[r2SCAN+SOC] LaAgSeTe (space group R-3m): conventional cell volume (hexagonal axes) = 714.0 Å³, number of formula units Z = 6